Simulation summary

Formula & Space group & Functional & Result \\
\hline
CaLa$_6$Mg$_2$ & C2/m & DFT (r2SCAN) & energy above hull 22 meV/atom; cohesive energy 3.28 eV/atom; states at Fermi level 0.88 per eV per atom; unenhanced Sommerfeld coefficient 18.72 mJ/(mol K²); density 4.79 g/cm³ \\
NbVAl$_2$ & I4/mmm & DFT (r2SCAN) & energy above hull 99 meV/atom; cohesive energy 4.88 eV/atom; states at Fermi level 0.45 per eV per atom; unenhanced Sommerfeld coefficient 4.24 mJ/(mol K²); density 5.30 g/cm³ \\
KOsP & P4/nmm & r²SCAN+rVV10 & energy above hull 1 meV/atom; cohesive energy 4.76 eV/atom; states at Fermi level 0.40 per eV per atom; unenhanced Sommerfeld coefficient 2.79 mJ/(mol K²); density 5.27 g/cm³; formation energy with spin-orbit coupling -0.389 eV/atom \\
Zr4CSb2As & P-3m1 & DFT (r2SCAN) & energy above hull 96 meV/atom; cohesive energy 5.72 eV/atom; states at Fermi level 0.49 per eV per atom; unenhanced Sommerfeld coefficient 9.28 mJ/(mol K²); density 7.15 g/cm³; formation energy with spin-orbit coupling -0.933 eV/atom \\
Cu2HgMnSe4 & I-42m & DFT (r2SCAN) & energy above hull 40 meV/atom; cohesive energy 3.07 eV/atom; states at Fermi level 0.37 per eV per atom; unenhanced Sommerfeld coefficient 6.96 mJ/(mol K²); density 6.28 g/cm³; formation energy with spin-orbit coupling -0.374 eV/atom \\
YRuB & P$\bar{6}$m2 & DFT (r2SCAN) & energy above hull 65 meV/atom; cohesive energy 6.03 eV/atom; states at Fermi level 0.40 per eV per atom; unenhanced Sommerfeld coefficient 2.85 mJ/(mol K²); density 6.85 g/cm³ \\
Ti$_2$MoPd & P4/mmm & DFT (r2SCAN) & energy above hull 0.0 meV/atom; cohesive energy 5.20 eV/atom; states at Fermi level 0.61 per eV per atom; unenhanced Sommerfeld coefficient 5.80 mJ/(mol K²); density 7.92 g/cm³ \\
Cs$_2$Rh$_3$O$_6$ & C2/m & DFT (r2SCAN) & energy above hull 78 meV/atom; cohesive energy 4.27 eV/atom; states at Fermi level 0.27 per eV per atom; unenhanced Sommerfeld coefficient 7.0 mJ/(mol K²); density 6.51 g/cm³ \\
Co2NiGa & Cmcm & DFT (r2SCAN) & energy above hull 84 meV/atom; cohesive energy 4.35 eV/atom; states at Fermi level 0.57 per eV per atom; unenhanced Sommerfeld coefficient 5.40 mJ/(mol K²); density 8.99 g/cm³ \\
Lu$_4$PdGa$_{12}$ & Im$\bar{3}$m & DFT (r2SCAN) & energy above hull 0.0 meV/atom; cohesive energy 3.84 eV/atom; states at Fermi level 0.16 per eV per atom; unenhanced Sommerfeld coefficient 6.3 mJ/(mol K²); density 9.02 g/cm³ \\
Cu$_4$Au & Immm & DFT (r2SCAN) & energy above hull 26 meV/atom; cohesive energy 3.81 eV/atom; states at Fermi level 0.28 per eV per atom; unenhanced Sommerfeld coefficient 3.30 mJ/(mol K²); density 11.75 g/cm³; formation energy with spin-orbit coupling -0.016 eV/atom \\
Ca$_8$Al$_3$ & P$\bar{1}$ & DFT (r2SCAN) & energy above hull 0.0 meV/atom; cohesive energy 2.68 eV/atom; states at Fermi level 0.34 per eV per atom; unenhanced Sommerfeld coefficient 8.8 mJ/(mol K²); density 1.89 g/cm³ \\
Sc3Hf2TiN6 & C2/m & DFT (r2SCAN) & energy above hull 18 meV/atom; cohesive energy 6.95 eV/atom; states at Fermi level 0.27 per eV per atom; unenhanced Sommerfeld coefficient 7.6 mJ/(mol K²); density 7.76 g/cm³; formation energy with spin-orbit coupling -2.092 eV/atom \\
Ba$_2$PbPuS$_5$ & Cmc2$_1$ & r²SCAN+rVV10 & energy above hull 69 meV/atom; cohesive energy 4.76 eV/atom; states at Fermi level 0.19 per eV per atom; unenhanced Sommerfeld coefficient 4.14 mJ/(mol K²); density 5.87 g/cm³; formation energy with spin-orbit coupling -1.786 eV/atom \\
CrIr & Cmmm & DFT (r2SCAN) & energy above hull 0.0 meV/atom; cohesive energy 5.56 eV/atom; states at Fermi level 0.57 per eV per atom; unenhanced Sommerfeld coefficient 2.70 mJ/(mol K²); density 15.09 g/cm³; formation energy with spin-orbit coupling -0.251 eV/atom \\
Sr2NiRuO6 & Fm-3m & r²SCAN+U & energy above hull 12 meV/atom; states at Fermi level 0.42 per eV per atom; unenhanced Sommerfeld coefficient 9.8 mJ/(mol K²); density 5.95 g/cm³ \\
Cu$_5$Sn$_2$Te$_7$ & C2 & r²SCAN+rVV10 & energy above hull 0.0 meV/atom; cohesive energy 3.38 eV/atom; states at Fermi level 0.28 per eV per atom; unenhanced Sommerfeld coefficient 9.2 mJ/(mol K²); density 6.23 g/cm³; formation energy with spin-orbit coupling -0.156 eV/atom \\
Sr$_8$Bi$_5$As & I$\bar{4}$ & r²SCAN+rVV10 & energy above hull 35 meV/atom; cohesive energy 3.37 eV/atom; states at Fermi level 0.75 per eV per atom; unenhanced Sommerfeld coefficient 24.9 mJ/(mol K²); density 6.06 g/cm³; formation energy with spin-orbit coupling -1.144 eV/atom \\
La$_2$RhAgBi$_4$ & P$\bar{4}$m2 & r²SCAN+rVV10 & energy above hull 85 meV/atom; cohesive energy 4.11 eV/atom; states at Fermi level 0.61 per eV per atom; unenhanced Sommerfeld coefficient 11.44 mJ/(mol K²); density 10.08 g/cm³; formation energy with spin-orbit coupling -0.639 eV/atom \\
MnInCrSe$_3$ & Cmcm & DFT (r2SCAN) & energy above hull 105 meV/atom; cohesive energy 3.47 eV/atom; states at Fermi level 0.18 per eV per atom; unenhanced Sommerfeld coefficient 2.46 mJ/(mol K²); density 5.81 g/cm³ \\
RhPd14Cu & Amm2 & DFT (r2SCAN) & energy above hull 33 meV/atom; cohesive energy 4.15 eV/atom; states at Fermi level 1.10 per eV per atom; unenhanced Sommerfeld coefficient 41.3 mJ/(mol K²); density 11.65 g/cm³ \\
MgRhPt$_2$B & P4/mmm & DFT (r2SCAN) & energy above hull 74 meV/atom; cohesive energy 5.51 eV/atom; states at Fermi level 0.06 per eV per atom; unenhanced Sommerfeld coefficient 0.75 mJ/(mol K²); density 12.43 g/cm³; formation energy with spin-orbit coupling -0.539 eV/atom \\
PdCd$_2$Ga & P6$_3$/mmc & DFT (r2SCAN) & energy above hull 2 meV/atom; cohesive energy 2.60 eV/atom; states at Fermi level 0.23 per eV per atom; unenhanced Sommerfeld coefficient 2.12 mJ/(mol K²); density 9.01 g/cm³ \\
SrCuZn$_{11}$ & C2/m & DFT (r2SCAN) & energy above hull 74 meV/atom; cohesive energy 1.83 eV/atom; states at Fermi level 0.31 per eV per atom; unenhanced Sommerfeld coefficient 9.4 mJ/(mol K²); density 7.13 g/cm³ \\
BaSr4In & P4/mmm & DFT (r2SCAN) & energy above hull 38 meV/atom; cohesive energy 2.13 eV/atom; states at Fermi level 0.41 per eV per atom; unenhanced Sommerfeld coefficient 5.76 mJ/(mol K²); density 3.33 g/cm³ \\
Ta$_5$P$_4$ & I4/m & DFT (r2SCAN) & energy above hull 160 meV/atom; cohesive energy 6.72 eV/atom; states at Fermi level 0.30 per eV per atom; unenhanced Sommerfeld coefficient 6.30 mJ/(mol K²); density 10.86 g/cm³; formation energy with spin-orbit coupling -0.802 eV/atom \\
Sr5Ca6 & Immm & DFT (r2SCAN) & energy above hull 93 meV/atom; cohesive energy 1.87 eV/atom; states at Fermi level 0.86 per eV per atom; unenhanced Sommerfeld coefficient 22.3 mJ/(mol K²); density 2.04 g/cm³ \\
Fr$_3$Ru$_2$O$_8$ & R$\bar{3}$m & DFT (r2SCAN) & energy above hull 0.0 meV/atom; states at Fermi level 0.74 per eV per atom; unenhanced Sommerfeld coefficient 22.6 mJ/(mol K²); density 5.73 g/cm³; formation energy with spin-orbit coupling -1.363 eV/atom \\
Y$_3$Pd$_3$Al & Cmcm & DFT (r2SCAN) & energy above hull 42 meV/atom; cohesive energy 4.91 eV/atom; states at Fermi level 0.53 per eV per atom; unenhanced Sommerfeld coefficient 8.82 mJ/(mol K²); density 6.74 g/cm³ \\
ZrNbB$_4$ & Immm & DFT (r2SCAN) & energy above hull 6 meV/atom; cohesive energy 7.06 eV/atom; states at Fermi level 0.24 per eV per atom; unenhanced Sommerfeld coefficient 3.42 mJ/(mol K²); density 6.47 g/cm³ \\
CaMg$_2$Ag$_2$ & I4/mmm & DFT (r2SCAN) & energy above hull 45 meV/atom; cohesive energy 2.45 eV/atom; states at Fermi level 0.46 per eV per atom; unenhanced Sommerfeld coefficient 5.45 mJ/(mol K²); density 4.35 g/cm³ \\
Y$_3$Cu$_2$Ga$_9$ & Immm & DFT (r2SCAN) & energy above hull 18 meV/atom; cohesive energy 3.80 eV/atom; states at Fermi level 0.37 per eV per atom; unenhanced Sommerfeld coefficient 12.3 mJ/(mol K²); density 6.81 g/cm³ \\